First-principles data

We ran DFT-r2SCAN on Ti₃Mn₂H₂ in I4/mmm, no. 139 and found that its calculated density is 5.35 g/cc, its energy relative to the most stable decomposition products is 28 meV per atom, its atomization energy per atom is 3.87 eV/atom and its N(EF) is 0.61 per eV per atom.